formula & symmetry & method & result \\
\hline
HfGeO4 & I41/a & r²SCAN+D4 & unit-cell volume 246.5 Å³; number of formula units Z 4 \\
platinum & P6$_{3}$/mmc & PET-MAD-S 1.6 (machine-learned potential) & unit cell volume (4 atoms) 61.85 Å³; volume per atom 15.46 Å³ \\
hexagonal GST225 & - & rVV10 & cell volume (9 atoms) 284.3 Å³ \\
Cd$_{2}$SrF$_{6}$ & P$\bar{3}$1m & PBEsol & unit-cell volume (9 atoms) 149.4 Å³; volume per atom 16.60 Å³ \\
SnSTe & C2/m & rVV10 & cell volume V 352.5 Å³; number of formula units Z 4 \\
Co$_{4}$Fe$_{2}$SiAs & P4/mmm & r2SCAN & volume of the unit cell (8 atoms) 91.76 Å³; volume per atom 11.47 Å³ \\
Zn$_{4}$As$_{2}$Se & P4/mmm & r²SCAN+rVV10 & volume of the unit cell (7 atoms) 170.5 Å³ \\
YScN$_{2}$ & C2/m & SevenNet-l3i5 (machine-learned potential) & volume of the unit cell 317.2 Å³; number of atoms in the cell 24 \\